DFT results

Task: estimate the r²SCAN result for ordered Zr₅Sn₁.₅Si₁.₅ (P6̄2m).
Answer: unit cell volume (16 atoms) 336.8 Å³